{"formula": "triclinic Na₄WO₅", "sg": "P1̄, No. 2", "xc": "r2SCAN+U", "volume [Å³ per atom]": 11.9}
{"formula": "orthorhombic MnFe₄Si₃", "sg": "Amm2, No. 38", "case": "O interstitial defect", "xc": "r2SCAN meta-GGA", "binding energy of one added O atom [eV]": 1.16, "volume that one added O atom takes up [Å³]": -0.3, "change of the cell's net moment with one O atom added [μB]": -3.44}
{"formula": "(001) indium vanadate-I surface", "case": "top layer O, then V, from the bulk band edges", "xc": "HSE06 hybrid DFT", "surface ionization energy [eV]": 9.25}
{"formula": "monoclinic Fr₂Fe₂Cl₇", "sg": "Cm, No. 8", "xc": "r2SCAN+U+rVV10", "other spins edge below the valence band top [eV]": 0.65, "other spins edge above the conduction band bottom [eV]": 2.60}
{"formula": "hexagonal Hf₆NiP₂", "sg": "P6̄2m, No. 189", "xc": "r2SCAN meta-GGA", "reflectance (450 nm) [%]": 48, "reflectance (550 nm) [%]": 50, "reflectance (633 nm) [%]": 58, "reflectance (650 nm) [%]": 58}
{"formula": "orthorhombic NbV₂MoTe₈", "sg": "Pmm2, No. 25", "xc": "r2SCAN+rVV10", "sizes of spin moments (with spin-orbit coupling, V) [μB]": 1.23, "sizes of spin moments (with spin-orbit coupling, Mo) [μB]": 0.27, "net spin moment (with spin-orbit coupling) [μB per formula unit]": 1.51}
{"formula": "TaNiPd", "sg": "Cmcm", "xc": "r2SCAN meta-GGA", "volume [Å³ per atom]": 14.1}
{"formula": "RbCuCrTe2S", "sg": "P21/m", "xc": "r2SCAN+rVV10", "states at the Fermi level [per eV per atom]": 0.34}
{"formula": "B2 TbZn(110)/trigonal CaZn₂P₂(0001) stack", "xc": "r2SCAN+rVV10", "shortest distance across [Å]": 2.50, "interface dipole [eV]": -0.63}
{"formula": "cubic VRuAs", "sg": "F4̄3m, No. 216", "case": "As-site Sn, Δμ at the growth limit of lowest defect ΔHf", "xc": "r2SCAN with HSE06 band edges", "formation energy with Fermi level at valence band top (charge 0) [eV]": 1.57, "formation energy with Fermi level at valence band top (charge -1) [eV]": 1.58}
{"formula": "tetragonal Sc₄Hf₂TlIn", "sg": "P4/mmm, No. 123", "case": "biaxial ε∥ = +0.75%, (001) plane", "xc": "PET-OMAD-S (machine-learned potential)", "volume [Å³ per atom]": 22.3}
{"formula": "orthorhombic PtGe(001)/tetragonal Sr₂ZnN₂(001) stack", "xc": "r2SCAN+rVV10", "shortest distance across [Å]": 1.89, "interface dipole [eV]": 3.77}
{"formula": "D03 Cu₃Al", "xc": "r2SCAN meta-GGA", "plasma energy [eV]": 9.3, "root mean square Fermi speed [×10⁶ m/s]": 1.24, "coupling weighted logarithmic mean phonon energy [meV]": 12, "coupling weighted root mean square phonon energy [meV]": 20, "lambda times mean square phonon energy [meV²]": 110, "phonon energy below which half of lambda lies [meV]": 12}
{"formula": "monoclinic In₃AsP₂", "sg": "Cc, No. 9", "case": "free carriers (electrons)", "xc": "HSE06 with spin–orbit coupling", "Seebeck coefficient at 600 K (doping 1e+18 per cm³) [μV/K]": -248, "Seebeck coefficient at 600 K (doping 1e+19 per cm³) [μV/K]": -96}
{"formula": "orthorhombic Ge₄SbAs₇", "sg": "Pmc2₁, No. 26", "xc": "r2SCAN+rVV10", "density [g/cm³]": 5.27, "energy above competing phases [meV/atom]": 2, "cohesive energy [eV/atom]": 3.42}
{"formula": "monoclinic Sn₃Ge₂Se₁₀", "sg": "C2/m, No. 12", "case": "ultrathin sheet, 2 ML", "xc": "HSE12", "surface ionization energy [eV]": 6.49}
{"formula": "hexagonal Cs₃Nb₂Cl₉", "sg": "P6₃/mmc, No. 194", "case": "at 300 kelvin", "xc": "r2SCAN+rVV10", "frequency below which heat is carried in 100 nm grains (50%) [cm-1]": 30, "frequency below which heat is carried in 100 nm grains (90%) [cm-1]": 81}
{"formula": "Ba2Nb5O9", "sg": "P4/mmm", "case": "(001) surface", "xc": "the study of adsorption in HSE06 (starting from r2SCAN's structures)", "adsorption energy of H by HSE06 [eV]": 0.008}
{"formula": "monoclinic LaAgSnSe₃", "sg": "P2₁/m, No. 11", "xc": "r2SCAN+rVV10", "elastic constant (C44) [GPa]": 15.7, "elastic constant (C55) [GPa]": 14.4, "elastic constant (C66) [GPa]": 43.1, "elastic constant (C15) [GPa]": -10.5, "elastic constant (C25) [GPa]": -4.2, "elastic constant (C35) [GPa]": -17.0}
{"formula": "monoclinic Ba₂GaSbAs", "sg": "P2₁/m, No. 11", "xc": "r2SCAN+rVV10", "mean interband ε2 from 800 to 2500 nm": 5.9}
{"formula": "Ti4SbPN2", "sg": "P-6m2", "xc": "r2SCAN meta-GGA", "bulk modulus [GPa]": 177}
{"formula": "cubic FeNi₃(110)/orthorhombic ScAlN₂(110) [wurtzite (10-10)] stack", "xc": "r2SCAN+rVV10", "shortest distance across [Å]": 1.91, "interface dipole [eV]": 1.35}
{"formula": "tetragonal VAg", "sg": "P4/nmm, No. 129", "case": "16 GPa", "xc": "HSE12s", "remark": "without LO-TO splitting", "top optical phonon [cm⁻¹]": 342}
{"formula": "orthorhombic Li₈P₂Se", "sg": "Immm, No. 71", "xc": "r2SCAN meta-GGA", "electron density of states mass [m_e]": 0.93, "effective density of conduction states at 300 K [per cm³]": 2.2e+19, "distance to the next conduction band [eV]": 0.91, "hole mass [m_e]": 0.68, "hole density of states mass [m_e]": 1.4, "effective density of valence states at 300 K [per cm³]": 4.1e+19}